{"compound": "CaLaFe₂O₆", "space_group": "No. 31", "system": "(100) face, terminated by CaLaO₂ over 2 O, from the bulk band edges", "method": "HSE06", "conduction band minimum below the vacuum level [eV]": 3.28}
{"compound": "GaAlSeS", "system": "free-standing 2D crystal, two monolayers stacked with a 180° twist, selenium above sulfur", "method": "LDA", "remark": "doubtful", "conduction band minimum below the vacuum level [eV]": 3.66}